DFT results

Q: What does r²SCAN give for B4CaRu4 [P4_2/nmc]?
A: The mean atomic volume is 11.6 Å³ per atom.

Q: What does r²SCAN+rVV10 give for AuInSn2Te8Zn2 [P222]?
A: The mean atomic volume is 32.7 Å³ per atom.

Task: estimate the r²SCAN result for Ba2Ga7Pd [P-4m2].
Answer: mean atomic volume 22.1 Å³ per atom

Q: What does r²SCAN give for Au4Mg2Sr [I4/mmm]?
A: The mean atomic volume is 20.5 Å³ per atom.